Calculated properties

compound, space group, case, method, remark, result
V2Ir3Pt, Cmmm, -, DFT-r2SCAN, -, d ln M/d ln V 3.18; bulk modulus B 304 GPa
La8Ge5P, #82, -, DFT-r2SCAN, -, magnetization M 0.00 μ_B/atom
Y6MgIn, P4/mmm, -, DFT-r2SCAN, -, spontaneous magnetization 0.16 T; DOS spin polarization at E_F 43 %
La2MgRh2, #71, -, DFT-r2SCAN, -, average Bader charge of La 1.25 e; average Bader charge of Mg 1.31 e; average Bader charge of Rh -1.91 e
cubic ZnSe(110)/orthorhombic V2MoO8(010) stack, -, -, r2SCAN+rVV10, -, interface separation energy 0.56 J/m²; minimum atom–atom distance between film and substrate 1.94 Å
MoOF2, #71, -, DFT-HSE06, -, largest absolute integrated magnetization in any Mo atomic sphere 1.08 μB; largest absolute integrated magnetization in any O atomic sphere 0.10 μB
BaNi2Al2, #129, -, DFT-r2SCAN, -, EFG tensor eigenvalue V_zz for Ba -9.20 ×10²¹ V/m²; (V_xx − V_yy)/V_zz at the Ba site 0.00; Ba quadrupolar coupling constant C_Q (absolute value) 52.5 MHz; highest Ba NQR frequency 26.3 MHz
ordered Nb3In0.5Ga0.5, #148, -, DFT-r2SCAN, -, real dielectric function ε_1(633 nm) -2.4; ε″(633 nm) 28
SrPb2Bi, #123, -1.6% biaxial strain in the (110) plane, vdW-DF-C09, doubtful: the differences between the cells may be largely numerical noise or rounding, lowest zone-center optical phonon frequency (negative if imaginary) 52.62 1/cm
CsBiS2, #166, -, r2SCAN+rVV10, -, electron effective mass 0.28 m0
SrMgZnSi2, #119, -, DFT-r2SCAN, "metallic, and in good metals electrons carry most of the heat", electron thermal conductivity k_e at 300 K (WF law) 17 W/(m K); K/μ 1.37; speed of longitudinal sound waves 5.72 km s⁻¹; v_t 3.48 km s⁻¹; Debye velocity 3.84 km s⁻¹; Debye temp. 417 K; minimum lattice contribution to the thermal conductivity 0.94 W/(m K)
TlC3H2Se, P-1, -, HSE06 with spin–orbit coupling, -, S_undoped(900 K) with DOS scattering -576 μV/K
magnesium tantalate, #136, -, a fit to the RPA's screening (on r2SCAN's bands), -, inverse screening length 1.40 Å⁻¹
CsGaGeBrCl5, #1, -, DFT (LDA), -, E_f -1.37 eV atom⁻¹
SrIrIn2, #63, -, DFT-r2SCAN, -, real dielectric function ε_1(633 nm) -4.5; ε″(633 nm) 14
Cd2AsCl2, #14, "F dopant on a Cl site, site 4e at 0.24 0.53 0.69, in the growth that favours it most", r2SCAN+rVV10 with HSE06 band edges, further charges may be stable, defect formation energy E^f for a mid-gap Fermi level 0.37 eV